When La3Ir4Ge4 in Immm is calculated with r2SCAN, the density of states at the Fermi level is 0.47 per eV per atom.
When LaPdO3 in R-3c is calculated with r2SCAN, the J_s is 0.048 T and the degree of spin polarisation at the Fermi energy is -16 %.
When C2/c Y2SiO5(10-1) on Pbam Pb3O4(110) is calculated with r²SCAN+rVV10 with HSE06 band edges, the ΔE_v (film relative to the substrate) is -1.59 eV and the ΔE_c (film relative to the substrate) is 3.23 eV.
When CsRbAg2Te2 in P-3m1 is calculated with SevenNet-0+D3(BJ) (machine-learned potential), the lowest zone-center optical phonon frequency (negative if imaginary) is 30.92 1/cm.
When Mg2Pd5P in Pbam is calculated with r2SCAN, the electric field gradient (EFG) V_zz at magnesium nuclei is 0.68 ×10²¹ V/m², the EFG asymmetry parameter η at the Mg site is 0.49, the magnitude of the Mg quadrupole coupling constant is 3.25 MHz, the maximum magnesium nuclear quadrupole resonance (NQR) frequency is 0.934 MHz, the electric field gradient (EFG) V_zz at phosphorus nuclei is 3.20 ×10²¹ V/m² and the EFG asymmetry parameter η at the P site is 0.43.
When VWCr in I4mm is calculated with r2SCAN, the NN V–Cr separation is 2.55 Å and the NN W–Cr separation is 2.58 Å.
When copper hydrogen phosphate in R-3 is calculated with r²SCAN and HSE06, the strongest IR peak position is 3324 1/cm, the I_IR of the strongest band is 2217 km/mol, the total infrared absorption intensity is 6045 km/mol and the largest ω_LO among the polar modes is 3365 1/cm.
When IrGa2Sn in Cmcm is calculated with r2SCAN, the mean imaginary part of the interband dielectric function from 800 to 2500 nm is 30.
We ran r2SCAN on Y6Cu2In in Immm and found that its maximum local moment m_max is 0.04 Bohr magnetons, its J_s is 0.02 T and its spin polarization ratio at the Fermi energy (absolute value) is 19 %.
We ran r2SCAN on PaZrN3 in C2/m and found that its electron effective mass is 0.96 m₀.
We ran r²SCAN+rVV10 on KCeNpS4 in Imma and found that its net magnetization is 0.57 μB per atom.
When AuPbBi in P3m1 (on the lattice of AuSnBi) is calculated with r2SCAN, the lowest zone-center optical phonon frequency (negative if imaginary) is 75.83 1/cm.
When PdAuSb2 in P-3m1 is calculated with r2SCAN, the modulus of rigidity is 20.1 GPa, the Young's modulus is 56.5 GPa, the Poisson coefficient is 0.41, the mass per unit volume is 10.2 g/cm^3, the hydrostatic bulk modulus is 99.3 GPa and the elastic anisotropy (universal index) is 1.3.
We ran PBEsol on Co6ZnGaSn4 in P6/mmm (remark: without LO-TO splitting) and found that its highest phonon wavenumber at q = 0 (without LO–TO splitting) is 305 1/cm.
We ran r²SCAN+rVV10 on TiPdB in P-3m1 and found that its calculated E_g is 0.00 eV.
When LiAc2RhO6 in C2/m is calculated with r2SCAN, the mean net atomic charge of Li from Bader analysis is 0.90 e, the mean net atomic charge of Rh from Bader analysis is 1.75 e, the mean net atomic charge of Ac from Bader analysis is 2.29 e and the mean net atomic charge of O from Bader analysis is -1.21 e.
We ran r2SCAN on La2RuZn3 in R-3m and found that its density of states at the Fermi level is 0.78 per eV per atom.
We ran HSE06 on a complex of a P-for-Si substitution and a F-for-O substitution in sinoite (disilicon dinitride oxide) (remark: some electrons of F_O–P_Si(-4) may be the host's own; F_O–P_Si(-4) may not be converged; some electrons of P_Si(-3) may be the host's own) and found that its binding energy for F_O′ + P_Si′′′ -> (F_O–P_Si)′′′′ (positive if bound) is 1.11 eV.
We ran r²SCAN+rVV10 with HSE06 band edges on 1L-PdSe2/1L-SnS (remark: this method failed a lab check: barrier for holes) and found that its ΔE_v (bottom layer relative to the top layer) is 0.686 eV.
When monolayer GaSe on Au(100) is calculated with r²SCAN+rVV10, the unrelaxed work of separation W_sep is 0.533 J m⁻², the vertical distance between the monolayer and the surface is 2.86 Å, the contact work function is 5.15 eV and the vacuum level shift on adding the 2D layer is -0.846 eV.
When Sr5Co2N4(001) surface in P4/ncc (4 Sr termination above 4 N, from the bulk band edges) is calculated with r2SCAN (remark: The ionisation energy lies outside the usual range, so it may be wrong), the surface IP is 1.67 eV.
When NaRaBS3 in C2/m is calculated with r2SCAN, the number of electrons in occupied 2p states per B atom is 2.3, the number of electrons in occupied 3p states per S atom is 4.9 and the occupied S 3p band center relative to the valence band maximum is -2.01 eV.
When Fr2RbEuCl6 in R-3m is calculated with r²SCAN+rVV10, the electric field gradient (EFG) V_zz at francium nuclei is 3.62 ×10²¹ V/m², the EFG asymmetry parameter η at the Fr site is 0.00, the electric field gradient (EFG) V_zz at rubidium nuclei is -3.55 ×10²¹ V/m², the EFG asymmetry parameter η at the Rb site is 0.00, the magnitude of the Rb quadrupole coupling constant is 11.5 MHz and the maximum rubidium nuclear quadrupole resonance (NQR) frequency is 5.73 MHz.
When C14H15N3 in Cc is calculated with r²SCAN+rVV10 shifted to the HSE06 gap, the direct absorption onset at α = 1 μm⁻¹ is 4.42 eV, the calculated onset energy in excess of the band gap E_g is 0.05 eV, the direct absorption onset at α = 10 μm⁻¹ is 4.46 eV, the α_direct at λ = 589 nm is 0.00 per μm and the ideal solar conversion efficiency of a 0.5 micron thick PV cell without phonon-assisted absorption is 0.0 %.
We ran r2SCAN on Y8ThN6 in R-3 and found that its mass per unit volume is 6.03 g/cm^3, its formation energy with respect to competing phases is 77 meV atom⁻¹, its cohesive energy is 6.00 eV per atom and its density of states at the Fermi level is 0.34 per eV per atom.
When Nb on Zr's site next to Sc on Zr's site in monoclinic ZrO2 in P21/c is calculated with HSE06, the total spin moment for q = +1 is 1 Bohr magnetons, the total spin moment for q = 0 is 0 Bohr magnetons, the total spin moment for q = -1 is 1 Bohr magnetons and the total spin moment for q = -2 is 2 Bohr magnetons.
We ran r²SCAN+rVV10 on Na2PbGeCl6 in R3 and found that its avg. Bader vol. (Na) is 9.2 Å^3, its avg. Bader vol. (Pb) is 25.7 Å^3, its avg. Bader vol. (Ge) is 18.3 Å^3 and its avg. Bader vol. (Cl) is 33.8 Å^3.
We ran r2SCAN on recoil-free γ-ray resonance absorption by iridium-193 in Ba2Ir4GaGe4 in Cmcm and found that its mean IS (vs. metallic Ir) is -0.29 mm/s.
When Mg3Pd12Al in P4/mmm is calculated with r2SCAN, the average volume per atom is 15.0 A^3/atom.
When Cs2NaScBi2 in Ibam is calculated with r²SCAN+rVV10, the NN Sc–Bi separation is 2.95 Å, the NN Na–Bi separation is 3.25 Å and the NN Cs–Na separation is 3.97 Å.
We ran r²SCAN+rVV10 on hexagonal Nb3S4(10-10)/perovskite CaSnO3(001) and found that its minimum interfacial distance is 1.97 Å and its potential step due to the interface dipole is -0.111 eV.
When CaY2Mg in P4mm is calculated with r2SCAN, the density of states at the Fermi level is 0.85 per eV per atom.